PET-MAD-S 1.6 (machine-learned potential) predicts that GaAl2N2As [I-4m2] has a lowest zone-centre optic mode frequency (negative when imaginary) of 144.8 cm-1.
PET-MAD-S 1.6 (machine-learned potential) predicts that AgIn [P-6m2] has a lowest zone-centre optic mode frequency (negative when imaginary) of 70.40 cm-1.
MACE-MPA-0 (machine-learned potential) predicts that VTaB2 [P-6m2] has a lowest zone-centre optic mode frequency (negative when imaginary) of 156.5 cm-1.
PET-OMAD-S (machine-learned potential) gives cubic rhenium(VI) oxide (uniaxially strained by -0.75% along [110]) a lowest zone-centre optic mode frequency (negative when imaginary) of 351.9 cm-1.
PBEsol predicts that Ru2PtNi [P-6m2] has a lowest zone-centre optic mode frequency (negative when imaginary) of 111.0 cm-1.
PBEsol gives NiAgAl [I4mm] a lowest zone-centre optic mode frequency (negative when imaginary) of 140.7 cm-1, a basal-plane resistivity due to electron-phonon scattering at 300 K of 7.063 μΩ·cm, a phonon resistivity ρph parallel to c at T = 300 K of 8.822 μΩ·cm, an e-ph coupling constant of 0.272 and an electron mean free path (EMFP) at 300 K of 12.85 nm.
LDA gives 2H-SnS2 [P-3m1] (-0.5% biaxial strain in the (0001) plane) a lowest zone-centre optic mode frequency (negative when imaginary) of 206.9 cm-1.
SevenNet-0 (machine-learned potential) predicts that Sc3InGaN5 [R3m] has a lowest zone-centre optic mode frequency (negative when imaginary) of 49.55 cm-1.
Stillinger-Weber (force field) predicts that cadmium(II) telluride (+3% biaxial strain in (001), no Poisson relaxation) has a lowest zone-centre optic mode frequency (negative when imaginary) of 160.9 cm-1.
LDA predicts that Al4P3As [R3m] has a lowest zone-centre optic mode frequency (negative when imaginary) of 68.28 cm-1.
EAM (force field) gives purple plague (gold dialuminide) (+1.6% biaxial strain in (110), no Poisson relaxation) a lowest zone-centre optic mode frequency (negative when imaginary) of 151.2 cm-1.
PBEsol predicts that WGeSi [I4mm] has a lowest zone-centre optic mode frequency (negative when imaginary) of 186.6 cm-1.